Computed values

crystal & space group & case & theory & remark & result & experimental value \\
\hline
Li$_{2}$ZrSe$_{2}$S & Immm & - & r2SCAN & - & calculated E$_{gap}$ 0.92 eV & - \\
La2ScAgO & P4/mmm & - & r2SCAN & - & L* value 82; CIELAB a* -4; CIELAB yellow-blue coordinate b* 14; CIELAB chroma 14 & - \\
Ba$_{3}$Al in contact with a-HfO$_{2}$ & - & - & r2SCAN & a learned potential made the glass & vacuum work function of the separated metal slab 2.324 eV & - \\
RhB & P6$_{3}$/mmc & - & r2SCAN & - & highest phonon energy ħω_max 83 meV & - \\
α-quartz GeO$_{2}$ & - & F-for-O substitution complexed with a F-for-O substitution & r2SCAN & - & E(2+/0) - E$_{VBM}$ 2.22 eV; E(0/2−) - E$_{VBM}$ 4.38 eV & - \\
C$_{4}$H$_{2}$N$_{2}$NiO$_{5}$S & P2$_{1}$ & - & r²SCAN+rVV10 & - & T$_{MFA}$ 41 K; paramagnetic Curie–Weiss temperature -36 K; spin-wave bandwidth 11 meV; maximum magnon velocity v$_{max}$ 9.7 km/s; minimum spin-wave velocity 1.0 km/s & - \\
TlCr$_{2}$PaO$_{8}$ & C2/m & - & r²SCAN shifted to the HSE06 gap & - & long-wavelength limit of the optical refractive index n$_{∞}$ 2.03; high-frequency dielectric constant 4.12; n at 589 nm 2.20; long-wavelength Δn 0.101; birefringence at 589 nm 0.129; absorption threshold for vertical transitions at α = 1 μm⁻¹ 2.35 eV & - \\
VPdS$_{2}$ & P$\bar{6}$m2 & - & LDA & doubtful: it includes the strain energy of another functional's geometry & formation enthalpy -0.94 eV per atom & - \\
AlAs/AlP$_{0.3125}$As$_{0.6875}$ heterojunction, coherently strained to (001)-oriented GaAs & - & - & HSE06 with spin–orbit coupling & - & conduction band step from the first layer to the second layer -0.147 eV; valence band step from the second layer to the first layer 0.105 eV; calculated bandgap of the first layer 1.971 eV; calculated bandgap of the second layer 1.930 eV & - \\
Ca$_{8}$Ti$_{5}$Re$_{3}$O$_{24}$ & P$\bar{1}$ & - & r²SCAN+U & - & shear modulus 101 GPa; Young modulus 258 GPa & - \\
CoFeSe$_{2}$ & P$\bar{4}$m2 & - & r²SCAN+rVV10 & - & volume 20.2 Å³/atom & - \\
SrCu$_{3}$S$_{3}$ & P6$_{3}$/m & - & r2SCAN & - & worst-axis ρ$_{0λ}$ 317 ×10⁻¹⁶ Ω m² & - \\
diamond-cubic Ge & - & Na interstitial migration, +1 charge state & HSE06 & - & barrier to long-range migration in 3D 0.97 eV & - \\
MnSO3 & R-3 & at 300 K & r²SCAN+U & - & size of cubic forces relative to harmonic forces in per cent for classical thermal motion 14; 100 × τ$_{4ph}$⁻¹/τ$_{total}$⁻¹ for heat-carrying modes 8; coherence contribution to lattice thermal conductivity in percent 20 & - \\
C$_{12}$H$_{18}$NiO$_{4}$ & P$\bar{1}$ & - & r²SCAN+rVV10 & - & convex hull distance ΔE$_{hull}$ 131 meV/atom; cohesive energy per atom 4.64 eV per atom; calculated density 1.62 g cm⁻³ & - \\
ordered In$_{0.5}$Ga$_{0.5}$Te & - & Ni-for-In substitution in a sheet, 1 of 9 replaced & r2SCAN & doubtful & electron work function 5.04 eV & - \\
Si$_{3}$PH$_{9}$ & P2$_{1}$/c & - & r²SCAN+rVV10 & - & hole effective mass m$_{h}$* at 8° from [100] 1.2 m_0; m$_{h}$ at 8° to the (001) plane normal 3.0 m_0; effective hole mass parallel to b 3.5 m_0 & - \\
Sc$_{3}$InN(100) (Pm$\bar{3}$m)/BaMg$_{2}$As$_{2}$(10$\bar{1}$1) (P$\bar{3}$m1) & - & - & r²SCAN+rVV10 & this method failed a lab check: work of separation & separation work 1.10 J/m^2 & - \\
TbBr3 & P63/mmc & - & r²SCAN+rVV10 & 4f levels left out & calculated E$_{g}$ (direct) 2.91 eV & - \\
CsRbAsH & Cm & - & r²SCAN+rVV10 & - & splitting of the top two valence bands 0.50 eV & - \\
Sc$_{5}$Bi$_{4}$Te & I4/m & (100) slab, half a plane of ScTe termination above ScBi & r²SCAN+rVV10 & - & displacement of surface scandium atoms away from the middle of the slab -0.34 Å; displacement of surface tellurium atoms away from the middle of the slab 0.08 Å & - \\
Hf$_{4}$CoGe & I422 & - & r2SCAN & - & density of states at the Fermi level with spin-orbit coupling 0.70 per eV per atom & - \\
Cu$_{2}$GeS$_{3}$ & Imm2 & - & r2SCAN & - & shear modulus 35.8 GPa; Young modulus 93.8 GPa; Poisson's ratio 0.31; calculated density 4.47 g cm⁻³; modulus of hydrostatic compression 81.6 GPa; universal anisotropic index 0.91 & Cu2GeS3 (tetragonal): density 4.46 g/cm³ (experimental, not X-ray) \\
Ag8ZnGa2 & C2/m & - & r2SCAN & - & B$_{0}$ 100 GPa & - \\